Simulation summary

Q: What does PET-OMAD-S (machine-learned potential) give for L12 AuPd3?
A: The conventional cell volume (Z = 1) is 60.49 Å³.

Q: What does HSEsol give for monoclinic BaNiSiGe (Pm)?
A: The conventional cell volume (8 atoms) is 161.6 Å³ and the volume per atom is 20.19 Å³.

Q: What does r²SCAN give for PrAlGe (I41md)?
A: The conventional cell volume (Z = 4) is 271.8 Å³.

Q: What does r²SCAN give for monoclinic CoSc2RhTe2 (Pm)?
A: The conventional cell volume is 466.3 Å³ and the number of formula units Z is 4.

Q: What does r²SCAN give for tetragonal Ir12Co2Ru (I4/m)?
A: The conventional cell volume is 416.1 Å³ and the number of atoms in the cell is 30.

Task: estimate the PET-MAD-S 1.6 (machine-learned potential) result for orthorhombic KNa2H2F (Amm2).
Answer: conventional cell volume 383.2 Å³ and number of formula units Z 4

Q: What does r²SCAN give for cubic Sr6Sn2N (Fm-3m)?
A: The conventional cell volume is 1179 Å³ and the number of formula units Z is 4.

Q: What does r²SCAN+rVV10 give for trigonal Rb3P2Br9 (P-3m1)?
A: The conventional cell volume is 431.8 Å³, the number of formula units Z is 1 and the volume per atom is 30.84 Å³.